Task: estimate the DFT-r2SCAN result for Sr2Ag3Au (space group Cm, no. 8).
Answer: R at λ = 450 nm 62 %, R at λ = 550 nm 63 %, R at λ = 633 nm 59 % and R at λ = 650 nm 58 %

Task: estimate the DFT-r2SCAN result for Zr3Pd3Al2 (space group P63/mcm, no. 193).
Answer: R at λ = 450 nm 53 %, R at λ = 550 nm 57 %, R at λ = 633 nm 57 % and R at λ = 650 nm 56 %

Q: What does DFT-r2SCAN give for Sc3Ru2Ga (space group P4/mmm, no. 123)?
A: The R at λ = 450 nm is 44 %, the R at λ = 550 nm is 46 %, the R at λ = 633 nm is 48 % and the R at λ = 650 nm is 49 %.

Q: What does DFT-r2SCAN give for Mg3Ga12Sn (space group P4/mmm)?
A: The R at λ = 450 nm is 90 %, the R at λ = 550 nm is 90 %, the R at λ = 633 nm is 90 % and the R at λ = 650 nm is 90 %.